Simulation summary

Mg3TeSe2 (space group R3m) by HSEsol => unit cell volume (hexagonal axes, Z = 3) 505.8 Å³, volume per atom 28.10 Å³
WNb3Ta2C4 (space group Pm) by r2SCAN meta-GGA => unit cell volume 126.2 Å³, number of formula units Z 1, volume per atom 12.62 Å³
RuCu2Ba2O6 (space group C2/m) by r2SCAN meta-GGA => unit cell volume (22 atoms) 311.3 Å³
Mg3BN3 (magnesium boronitride) (space group P4/mmm) by r2SCAN meta-GGA => unit cell volume 74.34 Å³, number of formula units Z 1
Cu2KAsO4 (space group I222) by DFT (PBEsol) => unit cell volume (Z = 2) 221.2 Å³
RuBaP (space group P4/nmm) by r²SCAN+rVV10 => unit cell volume 161.4 Å³, number of formula units Z 2, volume per atom 26.90 Å³
LaFe4Si12 (space group Im-3) by r2SCAN meta-GGA => unit cell volume 572.6 Å³, number of formula units Z 2
zinc-blende aluminum monophosphide (space group F-43m) by DFT-LDA => unit cell volume 160.0 Å³, number of formula units Z 4
InScSiGeO7 (space group P1) by DFT-LDA => unit cell volume 130.7 Å³, number of formula units Z 1
MgO (magnesium monoxide) (space group P42/mnm) by r2SCAN meta-GGA => unit cell volume (8 atoms) 98.33 Å³, volume per atom 12.29 Å³
WMgCl6 (space group R-3) by DFT (PBEsol) => unit cell volume (hexagonal axes) 528.8 Å³, number of atoms in the cell 24
GaNaCs2F6 (space group I-4) by r2SCAN meta-GGA => unit cell volume 368.6 Å³, number of formula units Z 2
PbSrTi2O6 (space group P4/mmm) by DFT (PBEsol) => unit cell volume 119.5 Å³, number of formula units Z 1
LiGeBiTe3 (space group P3m1) by DFT (PBEsol) => unit cell volume (Z = 1) 165.7 Å³
PdPt3GeSi3 (space group Pm) by PET-OMat-S (machine-learned potential) => unit cell volume 125.2 Å³, number of formula units Z 1
B27 iron monoboride by HSE06 hybrid DFT (remark: doubtful) => unit cell volume (Z = 4) 70.81 Å³